Calculations on Al<sub>2</sub>CuGa<sub>3</sub>O<sub>8</sub> (space group R3m) with HSE06 hybrid DFT yield a unit cell volume (hexagonal axes) of 414.9 Å³ and a number of atoms in the cell of 42.
With r²SCAN+rVV10, we obtain for 1T-Se<sub>2</sub>Sn (space group P-3m1) a unit cell volume of 79.04 Å³, a number of atoms in the cell of 3 and a volume per atom of 26.35 Å³.